Within r2SCAN with HSE06 band edges, Cr3Ta on amorphous ZrO2 (remark: a learned potential made the glass; doubtful) is found to have a Schottky barrier Φ_p of 3.87 eV.
Within r²SCAN, BaSr2RuO6 (P2_1/c, No. 14) is found to have a net magnetization of 0.15 T and a spin polarisation at the Fermi level of 100 %.
CaNiO2 (P4/mmm, No. 123) (at a pressure of 12 GPa) was studied in LDA (remark: doubtful), where its DOS spin polarization near E_F equals -23.11 %.
InSbTe3 (P21/m) was studied in r2SCAN with spin–orbit coupling (remark: The undoped crystal's own electrons and holes change the coefficient by 10 μV/K or more up to 10²⁰ per cm³ at 300 K, up to 10²¹ at 600 K and up to 10²¹ at 900 K, and the second set's often at heavier doping and lower temperature too. Those values, of which some even have their sign reversed, hang on the overlap, and on giving electrons and holes the same relaxation time. r2SCAN can close a real gap. HSE06 gives these bands no gap), where its Seebeck coefficient α (undoped, direction of maximum σ, T = 300 K) equals 2 μV K⁻¹, its Seebeck coefficient α (undoped, direction of maximum σ, T = 600 K) equals -31 μV K⁻¹, its Seebeck coefficient α (undoped, direction of maximum σ, T = 900 K) equals -41 μV K⁻¹, its intrinsic S at T = 300 K along the principal axis with the second-largest σ equals -8 μV K⁻¹, its intrinsic S at T = 600 K along the principal axis with the second-largest σ equals -43 μV K⁻¹ and its intrinsic S at T = 900 K along the principal axis with the second-largest σ equals -74 μV K⁻¹.